DFT-r2SCAN predicts that Y2PdSn6 (Cmmm) has a mean Bader basin volume (Y) of 17.3 Å³, a mean Bader basin volume (Pd) of 20.6 Å³ and a mean Bader basin volume (Sn) of 28.3 Å³.

r²SCAN+rVV10 predicts that the (110) surface of Pt₂B (Cmcm) has a work function of 5.3 eV.